TiNbCu₄Al₂ (space group P4/mmm) by PBEsol → unit-cell volume (16 atoms) 216.1 Å³, volume per atom 13.51 Å³
claudetite (As₂O₃) by RPBE (remark: it relaxed far from the starting structure) → unit-cell volume (Z = 4) 477.2 Å³
NiPtSb₂ (space group P3̄m1) by r2SCAN → unit-cell volume 75.88 Å³, number of atoms in the cell 4
Co₃Au₃Sn₂ (space group R3̄m) by PBEsol → unit-cell volume (hexagonal axes) 394.6 Å³, number of formula units Z 3
YSc₃P₄ (space group Cmmm) by r2SCAN → unit-cell volume (16 atoms) 317.6 Å³
La₂Rh₂Cd (space group P4/mbm) by PBEsol → unit-cell volume 223.9 Å³, number of formula units Z 2, volume per atom 22.39 Å³
YAlB₄ (space group P4/mmm) by r2SCAN → unit-cell volume 64.68 Å³, number of formula units Z 1
Ba₂CdO₃ (space group Pnma) by r2SCAN → unit-cell volume 435.9 Å³, number of atoms in the cell 24
Sn₂CGe (space group P4̄m2) by PET-OMat-S (machine-learned potential) → unit-cell volume (Z = 2) 180.3 Å³
AgHg₂InSe₄ (space group I4̄2m) by r2SCAN → unit-cell volume 460.9 Å³, number of formula units Z 2
C₇H₈S₃ (space group P2₁2₁2₁) by r2SCAN+rVV10 → unit-cell volume (Z = 4) 797.0 Å³
ZnHfN₂ (space group P3m1) by PBE → unit-cell volume (Z = 1) 49.24 Å³, volume per atom 12.31 Å³
Pd₈Au (space group I4/mmm) by PBEsol → unit-cell volume (Z = 2) 266.7 Å³, volume per atom 14.82 Å³
Cu₅Co₂PtNi₆ (space group Cm) by PBEsol → unit-cell volume (28 atoms) 311.9 Å³
Ta₂W₂Co₃ (space group P6/mmm) by r2SCAN → unit-cell volume 96.67 Å³, number of formula units Z 1
WPd₃ (space group P6₃/mmc) by r2SCAN → unit-cell volume 118.9 Å³, number of atoms in the cell 8, volume per atom 14.86 Å³
wurtzite LiF (space group P63mc) by PET-OMat-S (machine-learned potential) → unit-cell volume 41.29 Å³, number of atoms in the cell 4
Mo₂Ag₂Cu (space group I4mm) by PBE → unit-cell volume 156.0 Å³, number of formula units Z 2, volume per atom 15.60 Å³
Sc3Hf2Sb3 (space group Pnma) by r2SCAN+rVV10 → unit-cell volume (32 atoms) 714.6 Å³
YAG (Y₃Al₅O₁₂) (space group Ia3̄d) by rVV10 → unit-cell volume (Z = 8) 1789 Å³, volume per atom 11.18 Å³
RbMnHg3F9 (space group P-6c2) by PBE+U → unit-cell volume (28 atoms) 576.2 Å³
CsLi₂Cl₂I (space group P2₁/m) by MACE-MPA-0 (machine-learned potential) → unit-cell volume (Z = 2) 402.3 Å³
Ag2C (space group Fm-3m) by mBEEF → unit-cell volume 176.8 Å³, number of formula units Z 4
La2FeAlO6 (space group Fm-3m) by LDA → unit-cell volume (40 atoms) 418.1 Å³, volume per atom 10.45 Å³